We ran HSE06 with spin–orbit coupling on electrons in NaYGeO4 (space group Pnma) and found that its (S²σ/τ)_max at room temperature is 2.8 ×10¹⁰ W/(m K² s), its (S²σ/τ)_max at T = 600 K is 7.8 ×10¹⁰ W/(m K² s) and its (S²σ/τ)_max at T = 900 K is 14 ×10¹⁰ W/(m K² s).

When non-crystalline GeAsSbSe (atomic ratio Ge:As:Sb:Se = 17:18:9:56) is calculated with r2SCAN with HSE06's shift (remark: a learned potential made the glass), the n (λ = 1550 nm) is 2.879.

We ran DFT-PBEsol on the aluminum gallium telluride AlGaTe₃ (space group Pmm2) (superlattice period 2 + 2) and found that its harmonic average of the effective mass of holes over crystal directions is 0.328 m₀ and its median energy of optical excitations is 4.227 eV.

We ran DFT-HSE06 on CuSnAsTe (space group R3m) and found that its min. optical phonon freq. at Γ (imag. as negative) is 40.74 cm-1.

When MgBe2Se3 (space group Cc) is calculated with r2SCAN+rVV10, the theoretical density is 3.91 g cm⁻³, the E_hull (compound itself excluded from the hull) is 56 meV atom⁻¹ and the cohesion energy is 4.01 eV/atom.

When Sc3AlC4 (space group Immm) is calculated with isotropic Eliashberg theory in r2SCAN, the superconducting T_c within the isotropic approximation to Eliashberg theory is 0.0 K.

We ran DFT-r2SCAN on Cs2RbAl3Si3 (space group P63/mcm) and found that its calculated E_g^dir is 0.54 eV.

When the zinc zirconium fluoride ZnZrF₆ (space group Fm3̄m) is calculated with DFT-r2SCAN, the B_0 is 90 GPa.